Calculated properties

Calculations on Sr8RuIr3 (space group Pm-3m) with TM yield a unit-cell volume of 373.8 Å³ and a number of atoms in the cell of 12.
Calculations on RhPd3 (space group Pmmn) with PET-OMat-S (machine-learned potential) yield a unit-cell volume (Z = 2) of 120.7 Å³.
With r²SCAN, we obtain for KIrO3 (space group Pm-3m) a unit-cell volume (Z = 1) of 59.65 Å³.
With r²SCAN, we obtain for CdSn2TeO8 (space group C2/c) a unit-cell volume (Z = 4) of 581.8 Å³ and a volume per atom of 12.12 Å³.
With GGA-PBE, we obtain for ZrCS (space group C2/m) a unit-cell volume (12 atoms) of 183.1 Å³ and a volume per atom of 15.26 Å³.
With r²SCAN, we obtain for NaLa (space group P-3m1) a unit-cell volume of 377.7 Å³ and a number of formula units Z of 5.
Calculations on SnPb2CGe2 (space group I-4m2) with OFR2 yield a unit-cell volume of 309.5 Å³ and a number of atoms in the cell of 12.
Calculations on SbCrO3 (space group R3c) with SOGGA11 yield a unit-cell volume (hexagonal axes, Z = 6) of 373.6 Å³ and a volume per atom of 12.45 Å³.
With rev-vdW-DF2, we obtain for TlI (space group Cmcm) a unit-cell volume of 311.7 Å³ and a number of atoms in the cell of 8.
Calculations on NbTiSiGe (space group Pmmm) with GGA-PBE yield a unit-cell volume (Z = 1) of 63.96 Å³.
Calculations on WNi6Zn (space group P4/mmm) with GGA-PBEsol yield a unit-cell volume of 89.50 Å³, a number of atoms in the cell of 8 and a volume per atom of 11.19 Å³.
With r2SCAN+rVV10, we obtain for lithium tetrafluoroborate (space group I41/a) a unit-cell volume (Z = 4) of 243.1 Å³.
Calculations on MgHg3Se2Te2 (space group Cmm2) with WC yield a unit-cell volume of 510.6 Å³, a number of atoms in the cell of 16 and a volume per atom of 31.91 Å³.
Calculations on CoPt4Ni8 (space group C2/m) with MACE-MPA-0 (machine-learned potential) yield a unit-cell volume of 326.7 Å³ and a number of formula units Z of 2.
With HSE06, we obtain for BiInF6 (space group P3) (remark: doubtful: it relaxed to a cell whose proportions differ from the given one's by over 8%) a unit-cell volume of 460.3 Å³ and a number of atoms in the cell of 24.
Calculations on KSbS2 (space group P2/c) with r2SCAN+rVV10 yield a unit-cell volume of 454.7 Å³ and a number of atoms in the cell of 16.
Calculations on TiSSe (space group P3m1) with PBE+D3(BJ) yield a unit-cell volume of 57.96 Å³ and a number of atoms in the cell of 3.
Calculations on indium niobate (space group P2/c) with optB88-vdW yield a unit-cell volume (12 atoms) of 148.0 Å³.
Calculations on NiIrO4 (space group Cmmm) with r2SCAN+U yield a unit-cell volume of 124.3 Å³ and a number of atoms in the cell of 12.
Calculations on PbSe2 (space group Fm-3m) with GGA-PBEsol yield a unit-cell volume of 339.7 Å³ and a number of atoms in the cell of 12.
Calculations on BaPt3B2 (space group P6/mmm) with PET-MAD-S 1.6 (machine-learned potential) yield a unit-cell volume (6 atoms) of 91.74 Å³.
Calculations on PdCu4Ga (space group F-43m) with GGA-PBEsol yield a unit-cell volume (Z = 4) of 306.6 Å³ and a volume per atom of 12.77 Å³.
With r²SCAN, we obtain for Ti9Al3CN2 (space group P-3m1) a unit-cell volume of 212.0 Å³ and a number of formula units Z of 1.
Calculations on Ta2Se8I (space group I422) with PET-OMat-S (machine-learned potential) yield a unit-cell volume of 1250 Å³ and a number of formula units Z of 4.
With SevenNet-l3i5 (machine-learned potential), we obtain for dimolybdenum carbide (space group Pnma) a unit-cell volume (Z = 4) of 151.4 Å³.
With r²SCAN, we obtain for Al8C3N4 (space group R-3m) a unit-cell volume (hexagonal axes) of 495.0 Å³, a number of atoms in the cell of 45 and a volume per atom of 11.00 Å³.
With GGA-PBEsol, we obtain for BeCd3S2Se2 (space group R3m) a unit-cell volume (hexagonal axes, Z = 3) of 568.5 Å³.
Calculations on Ru3AlNi2 (space group P3m1) with HSE06 yield a unit-cell volume (6 atoms) of 75.08 Å³.
With r2SCAN+U+rVV10, we obtain for AgCoF6 (space group P-1) a unit-cell volume of 100.3 Å³ and a number of formula units Z of 1.
With GGA-PBEsol, we obtain for Sr2GdO4 (space group Pbam) a unit-cell volume (Z = 2) of 219.4 Å³.
With GGA-PBEsol, we obtain for W2RuAl5 (space group P4/mmm) a unit-cell volume (Z = 1) of 117.6 Å³.
With r2SCAN+D3(BJ), we obtain for TaNb3Se2 (space group P4mm) a unit-cell volume (6 atoms) of 112.1 Å³.